Simulation summary

At the r2SCAN+rVV10 level, YSc2Te4 (C2/m) shows a bulk modulus of 48 GPa.
According to r2SCAN meta-GGA, CuPd₆W (P4/mmm, #123) has a bulk modulus of 201 GPa.
According to r2SCAN meta-GGA, PtY₂Si₃ (P6/mmm, #191) has a bulk modulus of 117 GPa.
According to MACE-MPA-0 (machine-learned potential), CdPb₂Se₂Te (P3m1, #156) has a bulk modulus of 42 GPa.